- LaAu3In7 (R-3c, No. 167): r2SCAN unscreened Drude ħω_p 3.44 eV, smallest principal Drude plasma energy ħω_p 2.16 eV, lowest plasmon frequency 11.08 eV, negative of the ratio of the real to the imaginary part of the permittivity at 633 nm 0.40, percentage of solar radiation absorbed by an opaque slab 31 %, luminous transmittance T_lum for a 10 nm thin film 15 %
- Ru2CoAl3 (P4/mmm, No. 123): PBEsol formation enthalpy -0.6 eV/atom
- Sc3Ag2Au (P4/mmm): r2SCAN ε2 at 3 eV excluding the intraband (Drude) term 7.9, ε2 at 5 eV excluding the intraband (Drude) term 6.8
- N-melilite (Y2Si3O3N4): r2SCAN+rVV10 mass density 4.33 g/cm3, energy above the convex hull of competing phases 20 meV per atom, cohesive energy 6.64 eV/atom
- ordered Hf0.75Ti0.25Zn2 (P3m1, No. 156): r2SCAN mean Bader charge on hafnium atoms 1.13 e, mean Bader charge on titanium atoms 1.00 e, mean Bader charge on zinc atoms -0.55 e
- V3Ge(111)/CrGeTe3(0001) stack: r2SCAN+rVV10 shortest interatomic distance across the interface 2.58 Å, dipole potential step across the interface -0.84 eV
- La6GeSb2Se3 (C2/m, No. 12), Mössbauer signal from 121Sb nuclei: r2SCAN+rVV10 δIS (Sb, rel. to InSb) 1.16 mm/s, nuclear quadrupole coupling constant of antimony -0.84 mm/s, EFG tensor eigenvalue Vzz for Sb 1.91 ×10²¹ V/m², η of the EFG at Sb 0.45
- CdCN2(01-12)/Ca4As2O(001) heterostructure: r2SCAN+rVV10 with HSE06 band edges valence band offset of CdCN2 with respect to Ca4As2O -1.66 eV, conduction band offset of CdCN2 with respect to Ca4As2O 0.08 eV
- LiIn5S4Se4 (P-42m, No. 111), -2% [110] uniaxial strain: PBEsol electron band mass 0.14 m_0
- CrMnAl2 (P4mm, No. 99), (110) surface, 6.1 Å thick film: r2SCAN+rVV10 density of states within about 0.2 eV of the Fermi energy 0.324 states/eV per atom
- Bi2Sn2O7(110)/cubic CdSe(110) stack: r2SCAN+rVV10 ideal work of separation (W_sep) 0.501 J m⁻², shortest interatomic distance across the interface 2.36 Å, dipole potential step across the interface -0.111 eV
- Ba2ScHfSe6 (Fm-3m, No. 225): r2SCAN+rVV10 mean Bader charge on barium atoms 1.55 e, mean Bader charge on scandium atoms 1.78 e, mean Bader charge on hafnium atoms 2.11 e, mean Bader charge on selenium atoms -1.16 e
- Pm-3n V3Sb(100) on P63/mmc Zr(10-10): r2SCAN+rVV10 ideal work of separation (W_sep) 3.93 J m⁻², shortest interatomic distance across the interface 2.47 Å, ΔΦ (V3Sb relative to Zr) -0.15 eV
- NaAuI6 (P-1, No. 2): r2SCAN+rVV10 elastic tensor component C11 20.5 GPa, elastic tensor component C12 8.9 GPa, elastic tensor component C13 9.2 GPa, elastic tensor component C22 20.0 GPa, elastic tensor component C23 10.0 GPa, elastic tensor component C33 10.6 GPa
- Hf2InN (R-3m, No. 166): PBEsol lowest ω_opt(Γ) (< 0 if imaginary) 83.46 cm⁻¹, ρph(300 K) in the ab plane 20.83 uOhm cm, phonon resistivity ρph parallel to c at T = 300 K 24.22 uOhm cm, λep 0.344, mean free path le of conduction electrons at 300 K 8.815 nm
- Hf2Ir2Co2InGa (P-4m2, No. 115): PBEsol formation enthalpy -0.6 eV/atom
- Ni8Ge (I4/mmm, No. 139): r2SCAN (remark: metallic, and in good metals electrons carry most of the heat) electronic contribution to the thermal conductivity (WF law, PBEsol, 300 K) 150 W m⁻¹ K⁻¹, Pugh's ratio B/G 2.34, longitudinal elastic wave velocity (vl) 5.97 km/s, shear-wave speed cs 3.12 km/s, vm 3.49 km/s, θ_Debye 470 K, minimum lattice thermal conductivity 1.4 W m⁻¹ K⁻¹
- KNa3Th2Te6 (C2/m, No. 12): r2SCAN+rVV10 magnitude of the Th quadrupole coupling constant 649 MHz, Th NQR frequency ν_NQR (highest line) 179 MHz
- Ba7Zr(BO3)6 (R-3), K on Ba's site, site 18f at 0.04 0.47 0.31, in the growth that favours it most: r2SCAN with HSE06 band edges (remark: further charges may be stable) formation energy at the VBM for charge state 0 1.05 eV, formation energy at the VBM for charge state -1 2.48 eV
- Li2YUF8 (I-4, No. 82): r2SCAN+U saturation magnetic polarisation Js 0.23 T
- LaRh3Si7 (R-3c, No. 167): r2SCAN number of 5d electrons per lanthanum atom in filled states 2.3, La 5d-band center vs. EF (occupied states) -4.12 eV, number of 4f electrons per lanthanum atom in filled states 0.2, La 4f-band center vs. EF (occupied states) -2.79 eV, number of 4d electrons per rhodium atom in filled states 8.3, Rh 4d-band center vs. EF (occupied states) -4.05 eV
- MgPd2Sb (Fm-3m, No. 225): r2SCAN B0 118 GPa
- Tl2CeSnTe4 (P2/m, No. 10): r2SCAN+rVV10 formation enthalpy -0.7 eV/atom
- Ge0.875Sn0.125/Ge0.90625Sn0.09375 on Ge(001): HSE06 + spin-orbit coupling conduction band offset of Ge0.90625Sn0.09375 with respect to Ge0.875Sn0.125 0.0198 eV, valence band offset of Ge0.875Sn0.125 with respect to Ge0.90625Sn0.09375 0.0559 eV, theoretical Eg(Ge0.90625Sn0.09375) 0.459 eV